Calculated properties

Compound & Space group & Theory & Result \\
\hline
Al2Zn12Ni15As2 & P2/m, no. 10 & DFT (r2SCAN) & volume of the conventional unit cell (31 atoms) 371.1 Å³ \\
hexagonal diamond Si & P63/mmc & DFT (r2SCAN) & volume of the conventional unit cell (4 atoms) 80.68 Å³ \\
GaPt5Sb & P4/mmm, no. 123 & DFT (r2SCAN) & volume of the conventional unit cell 117.5 Å³; number of formula units Z 1; volume per atom 16.79 Å³ \\
ZnNb2Hf2 & I4/mmm, no. 139 & HSE12+SOC & volume of the conventional unit cell 189.5 Å³; number of formula units Z 2 \\
B2 ruthenium monosilicide & - & DFT (LDA) & volume of the conventional unit cell 24.44 Å³; number of atoms in the cell 2 \\
RhPdCoFe & Pmmm, no. 47 & vdW-DF-cx & volume of the conventional unit cell 51.25 Å³; number of atoms in the cell 4 \\
AgCsBr3 & Pm-3m, no. 221 & DFT (r2SCAN) & volume of the conventional unit cell (5 atoms) 159.0 Å³; volume per atom 31.80 Å³ \\
AuInTe2 & P3m1 & PET-OMat-S (machine-learned potential) & volume of the conventional unit cell (Z = 1) 139.4 Å³ \\
SnAgPdHf & F-43m, no. 216 & HISS & volume of the conventional unit cell (Z = 4) 292.9 Å³ \\
Zr4S3SeTe4 & P3m1, no. 156 & rVV10 & volume of the conventional unit cell 335.8 Å³; number of formula units Z 1; volume per atom 27.98 Å³ \\
SnMo5 & Cmmm, no. 65 & DFT (r2SCAN) & volume of the conventional unit cell (12 atoms) 196.4 Å³ \\
Sn3NiCa & I4mm, no. 107 & DFT (r2SCAN) & volume of the conventional unit cell (10 atoms) 237.1 Å³ \\
V3Al3Bi2Sb & C2 & PET-OMat-S (machine-learned potential) & volume of the conventional unit cell 325.0 Å³; number of atoms in the cell 18 \\
LiAgCl2 & Pmn21 & SevenNet-0 (machine-learned potential) & volume of the conventional unit cell (8 atoms) 195.6 Å³; volume per atom 24.45 Å³ \\
MnCaNaO4 & Imma, no. 74 & r2SCAN+U & volume of the conventional unit cell (28 atoms) 351.1 Å³ \\
GaFeLa2C & P4/mmm, no. 123 & MACE-MPA-0 (machine-learned potential) & volume of the conventional unit cell (5 atoms) 105.2 Å³; volume per atom 21.05 Å³ \\